Calculated properties

Calculations on Ag3 Ga1 Mg2 (Cmmm) with r²SCAN yield a DOS at the Fermi level of 0.23 per eV per atom.

With r²SCAN, we obtain for F8 Hg1 La1 Rb2 (P-1) an electron band mass of 30.00 m₀.

With r²SCAN, we obtain for Cu1 In1 Th2 (Fm-3m) a K0 of 77 GPa.

Calculations on amorphous Sb0.39Te0.21Se0.4 with r2SCAN+rVV10 (remark: a learned potential made the glass; this method failed its lab check; its conductivities tend to be low) yield a κAF(600 K) of 0.176 W m-1 K-1.

With HSE06, we obtain for F3 N1 Pr2 (C2/m) (remark: 4f levels left out) a calculated band gap of 3.96 eV.

Calculations on Co1 Ni3 (I4/mmm) with r²SCAN yield a Poisson's ratio (Voigt–Reuss–Hill average) of 0.304, a vL (polycrystal) of 6.181 km s⁻¹, an isotropic aggregate VS of 3.280 km s⁻¹ and a θD from the mean sound velocity of 497.6 K.

Calculations on AlF3 (01-12) covered by Ni (100) with r2SCAN+rVV10 with HSE06 band edges (remark: this method failed a lab check: a barrier's change between two metals on one substrate) yield an n-type barrier height of 2.18 eV and a p-type barrier height of 8.57 eV.

Calculations on a film of AgCl (111) on hexagonal BN (0001) with r2SCAN+rVV10 with HSE06 band edges yield a valence band discontinuity ΔEv (positive if higher in the film) of 0.651 eV and a conduction band discontinuity ΔEc (positive if higher in the film) of -2.51 eV.

Calculations on Au5 Ca1 Zn2 (Immm) with r²SCAN yield a R at λ = 450 nm of 64 %, a R at λ = 550 nm of 76 %, a R at λ = 633 nm of 77 % and a R at λ = 650 nm of 77 %.

Calculations on electron carriers in In1 Ir1 Se3 (R-3) with r2SCAN with spin–orbit coupling (remark: The undoped crystal's own electrons and holes change the coefficient by 10 μV/K or more up to 10¹⁹ per cm³ at 600 K and up to 10¹⁹ at 900 K, and the second set's often at heavier doping and lower temperature too. Those values hang on the gap, and on giving electrons and holes the same relaxation time. r2SCAN usually makes a gap too narrow. HSE06 gives these bands a gap of 0.73 eV) yield a maximum power factor divided by relaxation time at room temperature of 8.5 ×10¹⁰ W/(m K² s), a maximum power factor divided by relaxation time at 600 K of 20 ×10¹⁰ W/(m K² s) and a maximum power factor divided by relaxation time at 900 K of 30 ×10¹⁰ W/(m K² s).

Calculations on Fr2 O12 Te3 U1 (R-3m) with r²SCAN yield a number of 6d electrons per uranium atom in filled states of 1.6, an EF-referenced center of mass of the occupied U 6d partial DOS of -5.48 eV, a number of 5f electrons per uranium atom in filled states of 2.6, an EF-referenced center of mass of the occupied U 5f partial DOS of -2.33 eV, a number of 5s electrons per tellurium atom in filled states of 0.8 and an EF-referenced center of mass of the occupied Te 5s partial DOS of -11.11 eV.

Calculations on Lu2 O11 Te4 (C2/c) with r²SCAN yield an electric field gradient Vzz at Lu of 9.82 ×10²¹ V/m², a ηQ(Lu) of 0.73, a magnitude of CQ(Lu) of 829 MHz and a highest-frequency Lu NQR line of 168 MHz.

With r²SCAN, we obtain for Co5 Ga4 (I4/mmm) an enthalpy of formation of -0.14 eV/atom.

With r2SCAN+rVV10, we obtain for Sn1 Te4 Ti1 (P2/m) a monolayer thickness t (top to bottom atomic plane) of 3.46 Å, a d_interlayer (bulk) of 6.54 Å and a nearest atom-pair distance across the interlayer gap of 3.66 Å.

With HSE06, we obtain for a (10-10) slab of cesium nickel bromide (P63/mmc) (outermost layer Cs, subsurface Br, from the bulk band edges) an E_vac − E_CBM of 2.51 eV.

With r2SCAN+rVV10, we obtain for Ag1 As2 Ga3 Se2 (P-4m2) a largest eigenvalue of κ_lat (r2SCAN, phonon BTE, T = 300 K) of 2.81 W m-1 K-1.

With PBEsol, we obtain for Bi1 Ti3 (Cmcm) a rigidity modulus of 34 GPa and an elastic modulus of 93 GPa.

With r2SCAN+rVV10, we obtain for Cs2 Ge1 S1 Se2 (C2/m) a Pugh ratio (K/G) of 2.26, a compressional wave velocity of 2.49 km s⁻¹, a speed of sound (transverse waves) of 1.31 km s⁻¹, a Debye sound velocity vD of 1.47 km s⁻¹, a Debye temperature of 132 K and an amorphous limit of the lattice thermal conductivity of 0.26 W m-1 K-1.

With r²SCAN, we obtain for rhombohedral aluminum carbide (R-3m) (300 K) a cutoff frequency for 50% of the phonon heat transport of 155 cm⁻¹ and a cutoff frequency for 90% of the phonon heat transport of 374 cm⁻¹.

With r2SCAN+rVV10, we obtain for a random substitutional alloy of SnxRh1−xS (x = 0.75) (Pnma) (remark: The cell didn't keep the structure that is given, since its atoms moved up to 2.5 Å from their sites, so its values are those of a distorted form) an alloy formation energy relative to the end members of 59.5 meV/atom, a mixing enthalpy interaction parameter of 0.635 eV per shared site, a ρ_calc of 5.58 g cm⁻³ and a departure of the cell volume from Vegard's law (positive if larger) of -1.6 %.

With PBEsol, we obtain for F2 La2 O1 Se1 (R-3m) (P = 8 GPa) a volume of 16.7 A^3/atom.

Calculations on BaAu2O2 (I41/amd) with SCAN+rVV10 yield an electron band mass of 0.32 m₀.

With r2SCAN+rVV10 with HSE06 band edges, we obtain for a film of Cu2GeS3 (010) on InAs (110) a valence band discontinuity ΔEv (positive if higher in the film) of 0.26 eV and a conduction band discontinuity ΔEc (positive if higher in the film) of 1.20 eV.

Calculations on (10-10)-oriented TaSi2 contact on (001)-oriented silicon, with germanium substituted for silicon at the interface (1.12·10¹⁴ at./cm²) with HSE06 (remark: the contact is strongly strained; an idealized interface; the same calculation in r2SCAN failed its lab check) yield an energy change on moving the impurity from bulk silicon to the interface of -0.06 eV, a ΔE_seg (TaSi2 bulk → interface) of -0.60 eV and an energy to move the dopant from the silicon interior to the TaSi2 interior of 0.54 eV.

With r²SCAN, we obtain for Al1 H1 K1 P1 (P63mc) an electron density-of-states effective mass of 1.1 m₀, an effective DOS Nc (T = 300 K) of 2.8e+19 cm^-3, a CB1–CB2 separation of 0.20 eV, a hole effective mass of 1.0 m₀, a valence-band density-of-states effective mass of 3.4 m₀ and a 300 K effective density of valence-band states NV of 1.6e+20 cm^-3.

With r²SCAN, we obtain for Al3 Ca3 Zn1 (C2/m) a single-crystal elastic constant C11 of 76.5 GPa, a single-crystal elastic constant C12 of 28.1 GPa, a single-crystal elastic constant C13 of 26.6 GPa, a single-crystal elastic constant C22 of 66.1 GPa, a single-crystal elastic constant C23 of 31.3 GPa and a single-crystal elastic constant C33 of 77.0 GPa.

Calculations on a (010) slab of Cd3 S2 Se1 (Fdd2) (18.8 Å slab) with HSE12 yield a calculated band gap of 2.45 eV.

Calculations on C4H12BrP (P63mc) with r2SCAN+rVV10 yield a shortest C–H distance of 1.09 Å, a shortest C–P distance of 1.78 Å and a shortest H–Br distance of 2.81 Å.

Calculations on Cl6 Co1 Mg2 (P-31m) with r2SCAN+U+rVV10 yield a me* in the ab plane of 18 m₀.

With r2SCAN+rVV10, we obtain for Cs1 Na1 Po1 (P4/nmm) a volume of 42.1 A^3/atom.

With r²SCAN, we obtain for Ti7MnGe4 (C2/m) (-0.8% biaxial strain in the (001) plane) a minimum optical phonon frequency ω_min at the Γ point (imaginary modes negative) of 27.85 cm⁻¹.

Calculations on Na2PbNpI8 (P2/m) with r2SCAN+U yield a number of 6s electrons per lead atom in filled states of 2.0, a Pb 6s-band center vs. VBM (occupied states) of -7.13 eV, a number of 6p electrons per lead atom in filled states of 1.5, a number of 6d electrons per neptunium atom in filled states of 2.3, a number of 5f electrons per neptunium atom in filled states of 3.9 and a Np 5f-band center vs. VBM (occupied states) of -2.10 eV.